Calculated properties

compound & space group & method & volume [Å³/atom] \\
\hline
Hf4Ru5In & P4/mmm & MACE-MPA-0 (machine-learned potential) & 17.0 \\